crystal, space group, system, method, median MFP of heat-carrying phonons [nm], median vg (heat carriers) [km s⁻¹], median phonon scattering time for heat-carrying modes [ps]
VOF3, "Pc, monoclinic", for T = 300 K, r2SCAN+rVV10, 3.5, 2.1, 1.6
NbO, "Pm-3m, cubic", for T = 600 K, DFT-r2SCAN, 20, 3.2, 6.9
Zr3Ge, "P4_2/n, tetragonal", for T = 300 K, DFT-r2SCAN, 46, 2.7, 15
Be2PN3, Cmc21, at 600 K, DFT-r2SCAN, 36, 6.7, 5.0
ZnHoCsSe3, "Cmcm, orthorhombic", for T = 300 K, r2SCAN+rVV10, 16, 1.5, 11
ordered Ba0.75Ca0.25Se, "Cmmm, orthorhombic", for T = 300 K, r2SCAN+rVV10, 32, 1.9, 18
NiMgO2, "P4/mmm, tetragonal", for T = 300 K, r2SCAN+U, 190, 4.7, 41
TaGaZn2N4, "Pmn2_1, orthorhombic", for T = 600 K, DFT-r2SCAN, 110, 2.9, 31
GaScCu2O4, "P-3m1, trigonal", for T = 300 K, DFT-r2SCAN, 62, 3.7, 15